Calculated properties

Q: What does DFT-r2SCAN give for Ba2Pd (Pnnm, no. 58)?
A: The CIELAB lightness L* is 74, the CIE 1976 a* coordinate is 8, the CIELAB b* (+ yellow, − blue) is 23 and the chroma (C*ab) is 24.